First-principles data

[SevenNet-l3i5 (machine-learned potential)] ZrNi2B2 (zirconium nickel boride) [I4/mmm, No. 139]: softest optical mode frequency at q = 0 (negative if unstable) = 172.3 1/cm
[r²SCAN+rVV10] SnCs2I4Br2 [C2/m, No. 12]: V_zz(Cs) = -0.47 ×10²¹ V/m², asymmetry parameter of the electric field gradient at Cs = 0.83, absolute value of the nuclear quadrupole coupling constant of cesium = 0.039 MHz, highest nuclear quadrupole resonance frequency of cesium = 0.008 MHz, V_zz(Sn) = 1.12 ×10²¹ V/m², asymmetry parameter of the electric field gradient at Sn = 0.07
[HSE06] Mo2GaC (molybdenum gallium carbide) [P-6m2, No. 187]: mean atomic volume = 13 A^3/atom
[r²SCAN+rVV10] Na2TlYCl6 [R-3]: electron DOS mass m_de = 2.9 m0, electron effective density of states (Nc) at 300 K = 1.2e+20 per cm³, energy offset of the second conduction band from the first = 0.03 eV, hole mass = 3.6 m0, hole density-of-states effective mass = 5.7 m0, effective density of states in the valence band at 300 K = 3.4e+20 per cm³